First-principles data

Calculations on P63/mmc Ti2GaN(0001) on R-3m KLuS2(0001) with r2SCAN+rVV10 with HSE06 band edges (remark: this method failed a lab check: a barrier's change between two metals on one substrate) yield a φ_Bn of 3.04 eV and a φ_Bp of 0.237 eV.
With r2SCAN+rVV10 with HSE06 band edges, we obtain for P3121 IrGe4(10-11) on P-4m2 AlGaAs2(100) [zincblende (110)] (remark: this method failed a lab check: a barrier's change between two metals on one substrate) a φ_Bn of 0.94 eV and a φ_Bp of 0.81 eV.
With r2SCAN with HSE06 band edges, we obtain for CdZnTe2(001) contacted by TiGe2 (remark: this method failed a lab check: a barrier's change between two contacts on one III–V crystal; this method failed a lab check: a barrier's change between two nitrides or other such compounds on Si or Ge) a φ_Bn of 0.522 eV and a φ_Bp of 0.955 eV.
Calculations on a fcc Rh(100)/trigonal BaMg2As2(0001) Schottky contact, fit 2 with r2SCAN+rVV10 with HSE06 band edges (remark: this method failed a lab check: a barrier's change between two metals on one substrate) yield a φ_Bn of 0.0960 eV and a φ_Bp of 1.48 eV.
With r2SCAN with HSE06 band edges, we obtain for Si(111) contacted by Gd5Si3 (remark: 4f levels left out) a φ_Bn of 0.270 eV and a φ_Bp of 0.849 eV.
Experimentally, TiN on Si has a Schottky barrier for electrons of 0.55 eV ((100) face, n-type, polycrystalline contact, I-V) and a Schottky barrier for holes of 0.57 eV ((111) face, p-type, I-V). With r2SCAN with HSE06 band edges, we obtain for Si(111) contacted by TiN (remark: this method failed its lab check) a φ_Bn of 0.46 eV and a φ_Bp of 0.66 eV.
With r2SCAN+rVV10 with HSE06 band edges, we obtain for a fcc Ag(110)/trigonal MgI2(0001) Schottky contact (remark: this method failed a lab check: a barrier's change between two metals on one substrate) a φ_Bn of 0.775 eV and a φ_Bp of 3.36 eV.
Calculations on a film of amorphous Si0.8Tm0.2O1.9 on In2AsP with r2SCAN with hybrid band edges (remark: a learned potential made the glass; this method failed its lab check; 4f levels left out) yield a CBM of Si0.8Tm0.2O1.9 relative to In2AsP of 4.36 eV and a VBM of In2AsP relative to Si0.8Tm0.2O1.9 of 3.303 eV.
With r2SCAN with HSE06 band edges, we obtain for CdSe(000-1) contacted by Zn (remark: this method failed a lab check: a barrier's change between two contacts on one III–V crystal; this method failed a lab check: a barrier's change between two nitrides or other such compounds on Si or Ge) a φ_Bn of 0.05 eV and a φ_Bp of 1.37 eV.
Calculations on I-4 Zr3Te(110) on R-3m B6O(01-12) with r2SCAN+rVV10 with HSE06 band edges (remark: this method failed a lab check: a barrier's change between two metals on one substrate) yield a φ_Bn of 0.687 eV and a φ_Bp of 2.12 eV.
Calculations on H-terminated diamond(100) contacted by Hf2Ni with r2SCAN with HSE06 band edges (remark: this method failed its lab check) yield a φ_Bn of 4.08 eV and a φ_Bp of 1.22 eV.
With r2SCAN+rVV10 with HSE06 band edges, we obtain for a β-Ta2N(10-10)/orthorhombic Sb2S3(100) Schottky contact (remark: this method failed a lab check: a barrier's change between two metals on one substrate) a φ_Bn of 1.04 eV and a φ_Bp of 0.74 eV.
With r2SCAN+rVV10 with HSE06 band edges, we obtain for a cubic LaNi2(100)/ferroelectric orthorhombic HfO2(100) Schottky contact (remark: this method failed a lab check: a barrier's change between two metals on one substrate) a φ_Bn of 1.28 eV and a φ_Bp of 4.76 eV.
With r2SCAN+rVV10 with HSE06 band edges, we obtain for monolayer MoS2 on Nb(110) (remark: the sheet didn't stay whole; this method failed a lab check: a barrier's change between two contacts, against spectra) a φ_Bn of 0.819 eV and a φ_Bp of 1.26 eV.
Calculations on TaMoN on O-terminated diamond(001) with r2SCAN with HSE06 band edges (remark: this method failed its lab check) yield a φ_Bn of 3.38 eV and a φ_Bp of 1.92 eV.
In the lab, Ni on ZnO shows a Schottky barrier for electrons of 0.613 eV (film, I-V characteristics). With r2SCAN+rVV10 with HSE06 band edges, we obtain for Ni(111) on ZnO(11−20) (wurtzite structure) a φ_Bn of 0.21 eV.